Calculated properties

OFR2 gives NbMnRhAl (F-43m, no. 216) a cell volume (Z = 4) of 220.4 Å³.
PBEsol predicts that Mn3Fe2Co2 (R3m, no. 160) has a volume of the conventional unit cell (hexagonal axes, Z = 3) of 211.3 Å³.
optB86b-vdW predicts that In3O4F (P-3) has a unit cell volume (Z = 6) of 635.5 Å³.
PET-OMat-S (machine-learned potential) gives CsCl-type ZrZn a unit-cell volume (Z = 1) of 37.26 Å³ and a volume per atom of 18.63 Å³.